DFT results

r²SCAN gives Tb2S3 (Pnma) a Cv (T = 50 K) of 31.5 J/(mol K), a Cv (T = 100 K) of 71.5 J/(mol K), a Cv (T = 200 K) of 105.5 J/(mol K), a Cv (T = 298 K) of 115.5 J/(mol K), a Cv (T = 600 K) of 122.0 J/(mol K) and a Cv (T = 1000 K) of 124.0 J/(mol K).